{"compound": "Pd2HfS6", "space_group": "P-3m1", "method": "G0W0 from r2SCAN", "complexity factor of the electrons by G0W0": 9.6, "electron mass by G0W0, in the lightest direction [mₑ]": 0.49, "electron mass by G0W0, in the heaviest direction [mₑ]": 4.32, "assured complexity factor of the electrons by G0W0": 8.8, "assured density-of-states mass of the electrons by G0W0 [mₑ]": 2.95}